| crystal | symmetry | functional | ρ [g cm⁻³] | average nearest-neighbor distance ⟨dNN⟩ [Å] |
|---|---|---|---|---|
| TiW2CrN4 (titanium tungsten chromium nitride) | P-6m2 | r2SCAN | 11.12 | 2.141 |